B1 H4 K1 [Fm-3m, No. 225]
functional: DFT-r2SCAN
unit-cell volume (Z = 8): 620.6 Å³

Ba1 H6 N2 Se12 Sr3 [P-6, No. 174]
functional: DFT-r2SCAN
cell volume: 544.1 Å³
number of formula units Z: 1

FeNi3 [I4/mmm]
functional: DFT-r2SCAN
volume of the unit cell (8 atoms): 86.71 Å³

Br6 Fr1 Np1 [R-3m, No. 166]
functional: r²SCAN+rVV10
volume of the conventional unit cell (hexagonal axes, 24 atoms): 901.2 Å³
volume per atom: 37.55 Å³

Cd6 Hg1 Te7 [R3m, No. 160]
functional: MACE-MPA-0 (machine-learned potential)
unit cell volume (hexagonal axes): 1548 Å³
number of atoms in the cell: 42

Ti1 Zr5 [C2/m, No. 12]
functional: DFT-HSE06
unit cell volume (12 atoms): 267.3 Å³

In2GaAlAs2P2 [Pmm2]
functional: PET-OMat-S (machine-learned potential)
conventional cell volume: 199.5 Å³
number of formula units Z: 1
volume per atom: 24.94 Å³

Li4 N2 Pb1 [I41/amd, No. 141]
functional: MACE-MPA-0 (machine-learned potential)
volume of the unit cell (Z = 4): 383.5 Å³

Ce2 Cu1 O4 [Cmce, No. 64]
functional: DFT-PBEsol
cell volume V (Z = 4): 365.1 Å³

Y2SnS [R-3m]
functional: DFT-HSE06
unit cell volume (hexagonal axes, 12 atoms): 296.0 Å³
volume per atom: 24.67 Å³

Ba1 Mg1 Se2 [R3m, No. 160]
functional: DFT-r2SCAN
volume of the unit cell (hexagonal axes, Z = 3): 330.1 Å³
volume per atom: 27.50 Å³

ordered W0.5Mo0.5O3 [P4/mmm, No. 123]
functional: PET-OMat-S (machine-learned potential)
cell volume V (8 atoms): 113.0 Å³

PtSn3O5 [Pc]
functional: r²SCAN+rVV10
conventional cell volume (18 atoms): 249.5 Å³

MoRu11 [R32]
functional: GFN1-xTB (tight binding)
conventional cell volume (hexagonal axes): 521.9 Å³
number of atoms in the cell: 36

Au1 Bi1 Na2 [Cmcm, No. 63]
functional: DFT-r2SCAN
unit cell volume (Z = 4): 427.8 Å³

Ba1 N2 Sn1 [I-42d, No. 122]
functional: DFT-r2SCAN
unit-cell volume: 296.9 Å³
number of atoms in the cell: 16
volume per atom: 18.55 Å³

C4 Cl3 N3 O2 [Pmm2, No. 25]
functional: DFT-r2SCAN
volume of the unit cell: 241.9 Å³
number of atoms in the cell: 12

Cl7 In2 Mg2 Rb1 [C2/m, No. 12]
functional: r²SCAN+rVV10
cell volume V: 627.8 Å³
number of formula units Z: 2

CsHSO4 [P21/c]
functional: MACE-MPA-0 (machine-learned potential)
volume of the unit cell: 502.5 Å³
number of formula units Z: 4

Pd1 Se1 [P63/mmc, No. 194]
functional: SevenNet-l3i5 (machine-learned potential)
conventional cell volume (Z = 2): 75.87 Å³

cubic LiI
functional: revPBE+D3
unit cell volume (8 atoms): 196.1 Å³

Ba1 Ga2 Sn3 [P6/mmm, No. 191]
functional: r²SCAN+SOC
cell volume (6 atoms): 169.4 Å³

H6 In1 Y1 [R-3m, No. 166]
functional: DFT-r2SCAN
conventional cell volume (hexagonal axes, Z = 3): 234.0 Å³
volume per atom: 9.750 Å³

chernovite-(Y) (YAsO4)
functional: PET-OMAD-S (machine-learned potential)
volume of the conventional unit cell: 316.8 Å³
number of formula units Z: 4